When monoclinic Zn6S5Se in C2 is calculated with GGA-PBEsol, the unit-cell volume is 472.9 Å³ and the number of atoms in the cell is 24.
We ran r²SCAN+rVV10 on rock-salt rubidium chloride in Fm-3m and found that its unit-cell volume is 280.6 Å³ and its number of atoms in the cell is 8.
When tetragonal Mn2Ga3 in I4/mmm is calculated with r²SCAN, the conventional cell volume (10 atoms) is 145.4 Å³.
When monoclinic HfZrTaNbGe2 in C2/c is calculated with mBEEF, the volume of the conventional unit cell is 431.0 Å³ and the number of atoms in the cell is 24.
We ran GGA-PBE on AgCu3Ru2S6 in C2/m and found that its conventional cell volume is 474.7 Å³, its number of atoms in the cell is 24 and its volume per atom is 19.78 Å³.
When rock-salt SrO in Fm-3m is calculated with GGA-PBEsol, the volume of the conventional unit cell (Z = 4) is 134.5 Å³ and the volume per atom is 16.81 Å³.
When PtGe2 in Pnnm is calculated with optB88-vdW, the unit-cell volume (Z = 2) is 114.0 Å³ and the volume per atom is 19.00 Å³.
We ran SevenNet-0 (machine-learned potential) on tetragonal LaAlO3 (lanthanum aluminate) in I4/mcm and found that its unit cell volume is 222.7 Å³ and its number of formula units Z is 4.
When Nb2C in P-3m1 is calculated with GGA-PBE, the volume of the conventional unit cell is 42.45 Å³ and the number of atoms in the cell is 3.
We ran PET-OMat-S (machine-learned potential) on trigonal NiPtTe2 in P-3m1 and found that its volume of the unit cell is 81.44 Å³, its number of formula units Z is 1 and its volume per atom is 20.36 Å³.
We ran r²SCAN on MgPd2In in I4/mmm and found that its volume of the unit cell (16 atoms) is 265.6 Å³.
When MgTiO3 in C2/m is calculated with MACE-MPA-0 (machine-learned potential), the unit-cell volume (20 atoms) is 217.0 Å³.